{"formula": "Fm3̄m SrO(100) on P2₁/c TaON(100)", "xc": "r2SCAN+rVV10", "work of separation (WoS) [J/m²]": 1.03, "d_min (film–substrate) [Å]": 2.51, "interface dipole barrier [eV]": -1.69}
{"formula": "P42/mnm SnO2(100) on P42/mnm ZnF2(100), fit 2", "xc": "r2SCAN+rVV10", "work of separation (WoS) [J/m²]": 2.34, "d_min (film–substrate) [Å]": 1.93, "interface dipole barrier [eV]": 0.0799}